Compound & Symmetry & Method & Result \\
\hline
Sc$_{2}$PN & P4/mmm, tetragonal & MACE-MPA-0 (machine-learned potential) & unit cell volume (Z = 1) 61.65 Å³ \\
LiNdP$_{4}$N$_{8}$ & Pnma, orthorhombic & r²SCAN & unit cell volume (Z = 4) 629.4 Å³ \\
yttrium hexaboride & Pm-3m, cubic & PET-OMat-S (machine-learned potential) & unit cell volume 68.87 Å³; number of atoms in the cell 7 \\
BaAuSn$_{3}$ & I4mm, tetragonal & WC & unit cell volume 279.3 Å³; number of formula units Z 2 \\
Nb3Br8 & R-3m & PBE+D3(BJ) & unit cell volume (hexagonal axes) 1660 Å³; number of atoms in the cell 66 \\
Fr$_{3}$H$_{2}$Cl & P-3m1, trigonal & r2SCAN+rVV10 & unit cell volume 219.3 Å³; number of atoms in the cell 6 \\
Cs3YBr6 & Fm-3m & PET-OMAD-S (machine-learned potential) & unit cell volume 1798 Å³; number of atoms in the cell 40 \\
Na$_{4}$SeO$_{5}$ & I4, tetragonal & PBEsol & unit cell volume 248.4 Å³; number of formula units Z 2 \\
BaAg$_{2}$SiS$_{3}$Se & P2$_{1}$, monoclinic & HSE06 & unit cell volume 385.5 Å³; number of formula units Z 2 \\
MnSi2 & P4/mmm & r²SCAN & unit cell volume 38.40 Å³; number of atoms in the cell 3; volume per atom 12.80 Å³ \\
cadmium selenide & P-6m2, hexagonal & PBE+D3(BJ) & unit cell volume 46.79 Å³; number of atoms in the cell 2; volume per atom 23.39 Å³ \\
BaSr3O4 & Cmmm & r²SCAN & unit cell volume (16 atoms) 291.2 Å³ \\
HfZrAu8 & P4/m & N12 & unit cell volume 176.9 Å³; number of atoms in the cell 10; volume per atom 17.69 Å³ \\
Sc$_{6}$As$_{2}$PSe$_{3}$ & C2/m, monoclinic & BEEF-vdW & unit cell volume (Z = 2) 488.8 Å³ \\
GdZn2Al2 & I4/mmm & r²SCAN & unit cell volume 183.6 Å³; number of atoms in the cell 10 \\
Ga$_{2}$PAs & P3m1, trigonal & GFN1-xTB (tight binding) & unit cell volume 278.8 Å³; number of formula units Z 3 \\